{"formula": "SrCuMg2F8", "sg": "Cmmm", "xc": "GGA-PBEsol", "remark": "another spin order may be lower", "total magnetic moment per formula unit [μB]": 1.00}